When Ag2ZnGa5 (C2/m) is calculated with r²SCAN, the reflectance (450 nm) is 82 %, the reflectance (550 nm) is 81 %, the reflectance (633 nm) is 82 % and the reflectance (650 nm) is 82 %.

When AlTi4Hf (Cmmm, No. 65) is calculated with r²SCAN, the reflectance (450 nm) is 53 %, the reflectance (550 nm) is 56 %, the reflectance (633 nm) is 58 % and the reflectance (650 nm) is 58 %.

When Sc8Ge3PS4 (R-3m, No. 166) is calculated with r²SCAN, the reflectance (450 nm) is 37 %, the reflectance (550 nm) is 42 %, the reflectance (633 nm) is 43 % and the reflectance (650 nm) is 43 %.

When In2Nb3ZrC2 (P3m1, No. 156) is calculated with r²SCAN, the reflectance (450 nm) is 50 %, the reflectance (550 nm) is 49 %, the reflectance (633 nm) is 49 % and the reflectance (650 nm) is 49 %.

We ran r²SCAN on ordered Zr0.5Ti0.5Fe2 (F-43m, No. 216) and found that its reflectance (450 nm) is 53 %, its reflectance (550 nm) is 64 %, its reflectance (633 nm) is 61 % and its reflectance (650 nm) is 62 %.

We ran r2SCAN+rVV10 on Sn2InSb (I-42d, No. 122) and found that its reflectance (450 nm) is 46 %, its reflectance (550 nm) is 46 %, its reflectance (633 nm) is 44 % and its reflectance (650 nm) is 43 %.

We ran r²SCAN on Ir7Rh2La3 (R-3m, No. 166) and found that its reflectance (450 nm) is 60 %, its reflectance (550 nm) is 64 %, its reflectance (633 nm) is 65 % and its reflectance (650 nm) is 65 %.

We ran r2SCAN+rVV10 on InIrBa2N (P4/mmm, No. 123) and found that its reflectance (450 nm) is 46 %, its reflectance (550 nm) is 46 %, its reflectance (633 nm) is 58 % and its reflectance (650 nm) is 60 %.

We ran r²SCAN on PdRhNiTi (Pmmm, No. 47) and found that its reflectance (450 nm) is 67 %, its reflectance (550 nm) is 68 %, its reflectance (633 nm) is 66 % and its reflectance (650 nm) is 66 %.

We ran r²SCAN on YbSi2 (I41/amd) and found that its reflectance (450 nm) is 47 %, its reflectance (550 nm) is 58 %, its reflectance (633 nm) is 60 % and its reflectance (650 nm) is 61 %.

When Co2YSi2 (I4/mmm, No. 139) is calculated with r²SCAN, the reflectance (450 nm) is 42 %, the reflectance (550 nm) is 40 %, the reflectance (633 nm) is 49 % and the reflectance (650 nm) is 50 %.

When ZnAuPdNi (F-43m, No. 216) is calculated with r²SCAN, the reflectance (450 nm) is 54 %, the reflectance (550 nm) is 55 %, the reflectance (633 nm) is 51 % and the reflectance (650 nm) is 51 %.